{"formula": "Sn₂AgPt", "sg": "P3̄m1", "xc": "r2SCAN meta-GGA", "plasma frequency [eV]": 6.30, "root mean square (RMS) electron velocity on the Fermi surface [×10⁵ m/s]": 9.54, "bulk resistivity × electron mean free path [×10⁻¹⁶ Ω m²]": 12.1, "lowest plasma frequency ω_p [eV]": 5.00, "Drude plasma energy (maximum over directions) [eV]": 6.86, "electrical resistivity times electron mean free path (ρ·λ) for transport along the best axis [×10⁻¹⁶ Ω m²]": 10.6}
{"formula": "IrCo2Ni8", "sg": "C2/m", "case": "-1% uniaxial strain along [010]", "xc": "DFT (PBEsol)", "DOS within ~0.4 eV of E_F [states/eV per atom]": 1.365, "spin polarisation of the electronic states near the Fermi level [%]": -43.74, "largest atomic spin magnetic moment [μ_B]": 1.736, "strain energy [meV/atom]": 0.590, "axial stress under uniaxial loading (tensile positive) [GPa]": -1.732}
{"formula": "Ga₂Zn₂Sr", "sg": "I4/mmm", "xc": "r2SCAN meta-GGA", "Zn quadrupolar coupling constant C_Q (absolute value) [MHz]": 5.78, "highest Zn NQR frequency [MHz]": 1.74, "Ga-site V_zz [×10²¹ V/m²]": 1.18, "(V_xx − V_yy)/V_zz at the Ga site": 0.00, "Ga quadrupolar coupling constant C_Q (absolute value) [MHz]": 4.90, "highest Ga NQR frequency [MHz]": 2.45}
{"formula": "Ga7P6As", "sg": "R3m", "case": "Ge substituting for Ga (site 6 of 7), 1 in 21", "xc": "PET-OMat-S (machine-learned potential)", "substitutional energy [eV]": 1.16}
{"formula": "Sn₂AuZr", "sg": "P4/mmm", "xc": "r2SCAN meta-GGA", "V/N [Å³/atom]": 21.2}
{"formula": "ZrIn₂H₆", "sg": "P3̄m1", "xc": "r2SCAN+rVV10", "remark": "doubtful", "DOS within ~0.2 eV of E_F [states/eV per atom]": 0.190}
{"formula": "PdTi₂Hf", "sg": "P4mm", "xc": "r2SCAN meta-GGA", "B_0 [GPa]": 136}
{"formula": "C₁₄H₆Cl₂CuN₂O₈", "sg": "P1̄", "xc": "r2SCAN+rVV10", "modulus of rigidity [GPa]": 5.2, "Young's modulus E [GPa]": 13.9, "negative ratio of transverse to axial strain": 0.35, "density [g/cm3]": 1.95, "bulk modulus [GPa]": 14.1, "universal elastic anisotropy index": 5.8}
{"formula": "Pd₆TaMg", "sg": "P4/mmm", "xc": "r2SCAN meta-GGA", "formation energy [eV/atom]": -0.56}
{"formula": "CuAgSe₂", "sg": "C2/m", "xc": "r2SCAN meta-GGA", "single-crystal elastic constant C44 [GPa]": 12.0, "single-crystal elastic constant C55 [GPa]": 16.8, "single-crystal elastic constant C66 [GPa]": 2.9, "single-crystal elastic constant C15 [GPa]": -6.0, "single-crystal elastic constant C25 [GPa]": 6.3, "single-crystal elastic constant C35 [GPa]": 2.4}
{"formula": "Al₂FeMn", "sg": "P4/mmm", "xc": "r2SCAN meta-GGA", "product of resistivity and electron mean free path along the least favourable axis [×10⁻¹⁶ Ω m²]": 17.0}
{"formula": "AlIn₂Hf₆", "sg": "P6̄2m", "xc": "r2SCAN meta-GGA", "absorption cross section per unit volume of a small sphere in water from 400 to 700 nm [μm²/μm³]": 18, "absorption cross section per unit volume of a small sphere in water from 700 to 1350 nm [μm²/μm³]": 5.7}